Calculated properties

When LuAlO3 (R3c, No. 161) is calculated with GGA-PBE, the cell volume (hexagonal axes) is 309.4 Å³ and the number of atoms in the cell is 30.

We ran GGA-PBEsol on Ba2SrSi6 (R-3, No. 148) and found that its cell volume (hexagonal axes, Z = 3) is 646.9 Å³.

We ran r²SCANh on klockmannite CuSe (P63/mmc) and found that its cell volume (Z = 6) is 238.4 Å³.

We ran GFN1-xTB (tight binding) on CuAu-ordered Ga2PAs and found that its cell volume is 92.65 Å³ and its number of formula units Z is 1.

When CoNiFe6 (Cmmm, No. 65) is calculated with MEAM (force field), the cell volume (16 atoms) is 185.5 Å³ and the volume per atom is 11.59 Å³.

When TaCrB3 (Cmcm, No. 63) is calculated with r²SCAN, the cell volume (Z = 4) is 180.2 Å³.

We ran GFN1-xTB (tight binding) on wurtzite GaP and found that its cell volume is 90.16 Å³, its number of atoms in the cell is 4 and its volume per atom is 22.54 Å³.

When FeB (Cmcm, No. 63) is calculated with HSE (remark: doubtful), the cell volume (8 atoms) is 68.14 Å³.

We ran r²SCAN+U on Ba3Mn5O8 (P1, No. 1) and found that its cell volume is 262.7 Å³ and its number of atoms in the cell is 16.

When RbRuClF4 (Ima2, No. 46) is calculated with r²SCAN, the cell volume is 546.6 Å³ and the number of formula units Z is 4.

We ran rVV10 on SnSSe (C2/c, No. 15) and found that its cell volume is 608.4 Å³, its number of atoms in the cell is 24 and its volume per atom is 25.35 Å³.

When Sc3Pt2In (P4/mmm, No. 123) is calculated with MACE-MPA-0 (machine-learned potential), the cell volume is 117.3 Å³ and the number of atoms in the cell is 6.

We ran r²SCAN on YRu2B2 (I4/mmm) and found that its cell volume (10 atoms) is 147.4 Å³ and its volume per atom is 14.74 Å³.

We ran r²SCAN on MgCd3Nb4Bi4 (Amm2, No. 38) and found that its cell volume is 554.5 Å³ and its number of formula units Z is 2.

We ran DFT-LDA on Heusler HfNi2Sn and found that its cell volume (16 atoms) is 230.6 Å³.

We ran PET-OMat-S (machine-learned potential) on ErNbO4 (I-4m2) and found that its cell volume (12 atoms) is 179.0 Å³.

When MgSiO3 perovskite is calculated with r²SCAN, the cell volume is 162.4 Å³ and the number of atoms in the cell is 20.

We ran GGA-PBEsol on CsO2Cl (Cmcm, No. 63) and found that its cell volume (Z = 4) is 364.1 Å³ and its volume per atom is 22.75 Å³.

We ran HSE on Ti3Ta2NbMn3Ru3 (Cmm2, No. 35) and found that its cell volume is 342.0 Å³, its number of atoms in the cell is 24 and its volume per atom is 14.25 Å³.

We ran GGA-PBE on Pt2Si (Fm-3m) and found that its cell volume (Z = 4) is 189.1 Å³.

When Cd2ZnS2Te (I-4m2, No. 119) is calculated with HSE, the cell volume is 316.5 Å³ and the number of formula units Z is 2.

When CsSr2SbO5 (Immm, No. 71) is calculated with GGA-PBEsol, the cell volume is 294.5 Å³ and the number of atoms in the cell is 18.

When Co4PdNi (P-6m2, No. 187) is calculated with GGA-PBEsol, the cell volume (Z = 1) is 67.50 Å³ and the volume per atom is 11.25 Å³.

We ran r²SCAN+rVV10 on CsHf4N5 (P63/mmc) and found that its cell volume (20 atoms) is 275.0 Å³.